DFT results

crystal & space group & functional & result \\
\hline
Cs$_{3}$ErSc$_{2}$Te$_{6}$ & C2/m & r2SCAN+rVV10 shifted to the HSE06 gap & refractive index at 589 nm (perpendicular to the ab plane) 2.74; refractive index at 589 nm (along b) 3.11; refractive index at 589 nm (along a) 3.11 \\
K$_{2}$LiUSe$_{4}$ & P2/m & r2SCAN+rVV10 shifted to the HSE06 gap & refractive index at 589 nm (at 46° from c) 2.36; refractive index at 589 nm (at 28° from a) 2.69; refractive index at 589 nm (along b) 2.79 \\
Lu$_{3}$B$_{5}$O$_{12}$ & Pmna & r2SCAN shifted to the HSE06 gap & refractive index at 589 nm (along a) 1.85; refractive index at 589 nm (along b) 1.84; refractive index at 589 nm (along c) 1.81 \\
C12H12CoS & C2 & r2SCAN+rVV10 shifted to the HSE06 gap & refractive index at 589 nm (along b) 1.94; refractive index at 589 nm (at 59° from c) 2.16; refractive index at 589 nm (at 31° from a) 2.77 \\
Ba$_{2}$Cu$_{2}$Se$_{2}$S & C2/m & r2SCAN+rVV10 shifted to the HSE06 gap & refractive index at 589 nm (nearly perpendicular to the bc plane) 2.79; refractive index at 589 nm (along b) 2.92; refractive index at 589 nm (at 3° from c) 3.13 \\
RbPaBi$_{2}$ & R$\bar{3}$m & r2SCAN+rVV10 shifted to the HSE06 gap & refractive index at 589 nm (across c) 3.72; refractive index at 589 nm (along c) 3.28 \\
K$_{2}$SnAs$_{2}$O$_{6}$ & P$\bar{3}$m1 & r2SCAN shifted to the HSE06 gap & refractive index at 589 nm (across c) 1.89; refractive index at 589 nm (along c) 1.78 \\
Co$_{3}$Ti$_{3}$Te$_{2}$O$_{16}$ & Cm & r2SCAN+U shifted to the HSE06 gap & refractive index at 589 nm (at 21° from c) 2.17; refractive index at 589 nm (at 22° from a) 2.46; refractive index at 589 nm (nearly perpendicular to the ac plane) 2.59 \\